Experiment gives C (Fd-3m) a bulk modulus of 442 GPa (cubic, 298 K). cubic diamond (C) was studied in r²SCAN, where its frequency-pressure slope of the highest phonon mode equals 2.9 cm-1/GPa, its mode Grüneisen parameter γ(ω_max) equals 0.98, its lowest mode Grüneisen constant from 50 cm-1 upwards equals 0.98 and its volumetric elastic modulus equals 451 GPa.